Formula & Space group & Theory & Electronic specific-heat coefficient γ [mJ/(mol K²)] \\
\hline
Cu₄CoTa & F4̄3m & PBEsol+DMFT & 4.764 \\